Calculated properties

* ZnBaOPo (space group P6_3mc, no. 186): DFT-PBEsol unit cell volume (8 atoms) 210.5 Å³
* Cd3Pr2Sb4 (space group Pc, no. 7): r²SCAN+rVV10 unit cell volume 551.7 Å³, number of atoms in the cell 18
* W3SiGe5 (space group Fmm2, no. 42): MACE-MPA-0 (machine-learned potential) unit cell volume (Z = 4) 544.6 Å³, volume per atom 15.13 Å³
* NbP2H (space group P6_3/mmc, no. 194): r²SCAN+rVV10 unit cell volume (8 atoms) 109.6 Å³, volume per atom 13.70 Å³
* Au2Cd (space group Immm): PET-OMAD-S (machine-learned potential) unit cell volume (Z = 2) 106.3 Å³
* TaHfGe (space group P4/nmm, no. 129): DFT-HSE06 unit cell volume (6 atoms) 109.5 Å³
* CuCo (space group R-3m, no. 166): MEAM (force field) unit cell volume (hexagonal axes, 6 atoms) 69.65 Å³, volume per atom 11.61 Å³
* Al2Ga2PSb3 (space group Cm, no. 8): DFT-HSE06 unit cell volume (16 atoms) 427.5 Å³
* beta-brass (ZnCu): DFT (LDA) unit cell volume 23.42 Å³, number of atoms in the cell 2
* Ca2Zn2P3 (space group C2/m): DFT-r2SCAN unit cell volume (28 atoms) 555.0 Å³
* Y3RhAl3Sn2 (space group P-62m): DFT-PBEsol unit cell volume 190.9 Å³, number of atoms in the cell 9
* LiLaS2 (space group I41/amd): DFT-HSE06 unit cell volume (Z = 4) 380.5 Å³
* Au2Ag2LaLi3 (space group C2/m, no. 12): DFT-PBEsol unit cell volume 296.1 Å³, number of atoms in the cell 16
* AlNi2Zr (space group P6_3/mmc, no. 194): SCAN unit cell volume (8 atoms) 114.3 Å³
* SrMoFeP2 (space group I-4m2): PET-OMat-S (machine-learned potential) unit cell volume 186.6 Å³, number of formula units Z 2, volume per atom 18.66 Å³
* tantalum phosphide (space group P-6m2, no. 187): DFT-PBE unit cell volume 31.85 Å³, number of formula units Z 1